First-principles data

| Formula | Symmetry | Case | Method | Computed optical band gap [eV] |
|---|---|---|---|---|
| K4Nb2S11 | Pca21 | on the r2SCAN+rVV10 structure | r2SCAN+rVV10 with independent particles and HSE06's gap, where absorption reaches 1 per μm | 2.39 |